r2SCAN gives TlSe-type InKS₂ a one-dimensional r.m.s. amplitude of vibration of potassium atoms at 0 K of 0.066 Å, a one-dimensional r.m.s. amplitude of vibration of indium atoms at 0 K of 0.042 Å and a one-dimensional r.m.s. amplitude of vibration of sulfur atoms at 0 K of 0.056 Å.
HSE06 with spin–orbit coupling predicts that electrons in Li2B6O9F2 [Cc] has a maximum power factor divided by relaxation time at room temperature of 3.4 ×10¹⁰ W/(m K² s), a maximum power factor divided by relaxation time at 600 K of 9.3 ×10¹⁰ W/(m K² s) and a maximum power factor divided by relaxation time at 900 K of 15 ×10¹⁰ W/(m K² s).
r2SCAN+D3(BJ)-ATM predicts that a neutral Ti vacancy in TiMo5PtAl [Pmm2] (32-atom cell, from the pure elements) has a defect formation energy of 3.5 eV.
HSE06 predicts that trigonal TiDySbO₆ [P312] has a mean atomic volume of 12 Å³/atom.
r2SCAN+rVV10 gives monoclinic Sn₄SI₆ [C2/m] a B0 of 20 GPa.
r2SCAN predicts that a Bi-on-Ta substitution in a-Ta₂₈.₅₇O₇₁.₄₃ (averaged over sites) (remark: the same calculation in HSE06 failed its lab check; a learned potential made the glass) has a (+/0) CTL above the VBM of 0.79 eV, a (0/-) CTL above the VBM of 1.32 eV, a (-/2-) CTL above the VBM of 0.68 eV, a (2-/3-) CTL above the VBM of 3.98 eV, a (+/-) CTL above the VBM of 1.05 eV and a (0/2-) CTL above the VBM of 1.00 eV.
r2SCAN gives tetragonal Au₂MgY₃ [P4/mmm] an average atomic basin volume of yttrium from Bader analysis of 18.0 Å3, an average atomic basin volume of magnesium from Bader analysis of 27.8 Å3 and an average atomic basin volume of gold from Bader analysis of 33.1 Å3.
G0W0@HSE06 gives KNb3O8 [Cmcm] (on the r2SCAN structure) a calculated Eg^dir of 5.23 eV.
r2SCAN gives trigonal Ga₂Ru₃Sc [P3̄m1] a real part of the dielectric function at 633 nm of 1.5 and an absorptive part ε2 of the complex permittivity for 633 nm light of 13.
r2SCAN gives Be3(PO4)2 [C2/c] an elastic stiffness constant C44 of 90.3 GPa, an elastic stiffness constant C55 of 84.2 GPa, an elastic stiffness constant C66 of 78.3 GPa, an elastic stiffness constant C15 of -15.5 GPa, an elastic stiffness constant C25 of 14.4 GPa and an elastic stiffness constant C35 of 4.0 GPa.
optB88-vdW gives AgAuSb [P4/nmm] a calculated bandgap of 0.0 eV.
r2SCAN+rVV10 gives rhombohedral Bi₂Ge₃Se₆ [R3m] a mean atomic volume of 26 Å³/atom.